According to r2SCAN+U, nickel pyrovanadate (Ni<sub>2</sub>V<sub>2</sub>O<sub>7</sub>) (P2<sub>1</sub>/c, #14) has a net magnetic moment of 0.00 μB/formula unit.
According to r2SCAN+rVV10, Ag<sub>2</sub>CdSe<sub>2</sub> (Cmc2<sub>1</sub>, #36) has a total magnetic moment of 0.00 μB/formula unit.
At the GGA-PBEsol level, half-Heusler GdNiBi shows a total magnetic moment of 0.00 μB per formula unit.
According to r2SCAN+rVV10, GeO2 (Pnma) has a total magnetic moment of 0.00 μB per formula unit.
According to r²SCAN, triiron silicide (Fe<sub>3</sub>Si) (P6<sub>3</sub>/mmc, #194) has a total spin moment of 7.15 μB/formula unit.
At the r²SCAN level, AgBaErS<sub>3</sub> (C2/m, #12) (remark: 4f moments left out) shows a total magnetic moment per formula unit of 0.00 μ_B.
According to r²SCAN, Sc<sub>4</sub>Ir<sub>2</sub>Pd (I4/mmm, #139) has a total spin moment per formula unit of 0.00 μB.
According to r²SCAN, MgReN3 (C2/c) has a total spin moment of 0.00 μB/formula unit.